A lithium interstitial in magnesium nitride (Ia-3) was studied in r²SCAN with HSE06 band edges, where its transition level above valence band (+1/0) equals 2.72 eV and its transition level below conduction band (+1/0) equals 0.03 eV.
Within HSE06, a phosphorus dopant on a sulfur site in BaPdS2 (Cmcm) is found to have a transition level above valence band (+1/0) of 0.77 eV, a transition level below conduction band (+1/0) of 0.43 eV, a transition level above valence band (0/-1) of 1.11 eV and a transition level below conduction band (0/-1) of 0.09 eV.